First-principles data

We ran TM on the yttrium nickel phosphide YNiP₂ [I4̄m2, No. 119] and found that its unit-cell volume is 130.2 Å³ and its number of atoms in the cell is 8.
We ran DFT-r2SCAN on the lanthanum gold arsenide La₂Au₂As₃ [C2/m, No. 12] and found that its conventional cell volume is 676.8 Å³ and its number of formula units Z is 4.
We ran PET-OMat-S (machine-learned potential) on Ta₂NbSbO₁₀ [Cm, No. 8] and found that its volume of the conventional unit cell (28 atoms) is 397.7 Å³.
We ran SCAN+rVV10 on the vanadium sulfide V₃S₂ [I4/mmm, No. 139] and found that its cell volume V is 145.2 Å³, its number of formula units Z is 2 and its volume per atom is 14.52 Å³.